Calculated properties

Compound & Symmetry & System & Method & Adsorption energy of C by r2SCAN [eV] \\
\hline
Pr3Ni4As4(001) surface & Immm, orthorhombic & slab: large & r2SCAN & 2.653 \\